Within r2SCAN+rVV10 with HSE06 band edges, a V_Se center in Cd5Se4S (space group P3m1) (site 1b at 1/3 2/3 0.82) (remark: further charges may be stable) is found to have a zero-phonon line for hole capture in charge state +1 of 1.20 eV, a reorganisation energy λ for hole capture by a centre of charge +1 of 0.47 eV, an average phonon energy for hole capture in charge state +1 of 8 meV, a lower-bound Huang-Rhys factor for capture of a hole by the defect with charge +1 of 62.0, a classical barrier height E_b for nonradiative h⁺ capture at q = +1 of 0.29 eV and a PL peak position for radiative hole capture by the +1 charge state of 0.73 eV.
An Al_Zr center in CaZrGeO5 (space group P-1) (site 1a at 0 0 0) was studied in r2SCAN with HSE06 band edges (remark: further charges may be stable), where its zero-phonon transition energy for electron capture by the q = 0 defect equals 3.84 eV, its reorganization energy for electron capture by the q = 0 defect equals 1.53 eV, its mean phonon energy ħω for electron capture at q = 0 equals 55 meV, its lower bound to the Huang-Rhys S factor for electron capture at a centre in charge state 0 equals 28.0, its classical NMP barrier (e⁻ capture, initial charge state 0) equals 0.87 eV and its emission peak energy for radiative electron capture in charge state 0 equals 2.31 eV.
A Mg_Na center in Na4CdU3N8 (space group R-3m) (site 3a at 0 0 0) was studied in r2SCAN with HSE06 band edges (remark: further charges may be stable), where its zero-phonon line for hole capture in charge state 0 equals 1.92 eV, its reorganisation energy λ for hole capture by a centre of charge 0 equals 0.39 eV, its average phonon energy for hole capture in charge state 0 equals 73 meV, its lower-bound Huang-Rhys factor for capture of a hole by the defect with charge 0 equals 5.4, its classical barrier height E_b for nonradiative h⁺ capture at q = 0 equals 1.49 eV and its PL peak position for radiative hole capture by the 0 charge state equals 1.53 eV.
Al on Mg's site in CaMg3(CO3)4 (space group R32) was studied in r2SCAN with HSE06 band edges, where its zero-phonon line for hole capture in charge state 0 equals 5.59 eV, its reorganisation energy λ for hole capture by a centre of charge 0 equals 2.47 eV, its average phonon energy for hole capture in charge state 0 equals 101 meV, its lower-bound Huang-Rhys factor for capture of a hole by the defect with charge 0 equals 24.6, its classical barrier height E_b for nonradiative h⁺ capture at q = 0 equals 0.98 eV and its PL peak position for radiative hole capture by the 0 charge state equals 3.11 eV.
Within r2SCAN with HSE06 band edges, N on O's site in CuNbO3 (space group P21/c) (site 4e at 0.05 0.06 0.81) is found to have a zero-phonon line for hole capture in charge state -1 of 1.12 eV, a reorganisation energy λ for hole capture by a centre of charge -1 of 0.30 eV, an average phonon energy for hole capture in charge state -1 of 36 meV, a classical barrier height E_b for nonradiative h⁺ capture at q = -1 of 0.55 eV, a PL peak position for radiative hole capture by the -1 charge state of 0.82 eV and an emission bandwidth at 300 K for hole capture by a center of charge -1 of 0.32 eV.
An O_i center in Bi6WO12 (space group R-3) was studied in r2SCAN+rVV10 with HSE06 band edges, where its zero-phonon line for hole capture in charge state -2 equals 1.81 eV and its reorganisation energy λ for hole capture by a centre of charge -2 equals 1.48 eV.
A Si_Ga center in Ga2Si2O7 (space group P2_1/c) was studied in r2SCAN with HSE06 band edges (remark: further charges may be stable), where its zero-phonon line for hole capture in charge state 0 equals 4.64 eV, its reorganisation energy λ for hole capture by a centre of charge 0 equals 1.99 eV, its average phonon energy for hole capture in charge state 0 equals 55 meV, its classical barrier height E_b for nonradiative h⁺ capture at q = 0 equals 0.88 eV, its PL peak position for radiative hole capture by the 0 charge state equals 2.65 eV and its emission bandwidth at 300 K for hole capture by a center of charge 0 equals 0.88 eV.
Within r2SCAN with HSE06 band edges, a Pb_Bi center in bismuth oxide (space group P-42_1c) is found to have a zero-phonon transition energy for electron capture by the q = 0 defect of 1.71 eV, a reorganization energy for electron capture by the q = 0 defect of 0.81 eV, a mean phonon energy ħω for electron capture at q = 0 of 49 meV, a lower bound to the Huang-Rhys S factor for electron capture at a centre in charge state 0 of 16.6, a classical NMP barrier (e⁻ capture, initial charge state 0) of 0.25 eV and an emission peak energy for radiative electron capture in charge state 0 of 0.90 eV.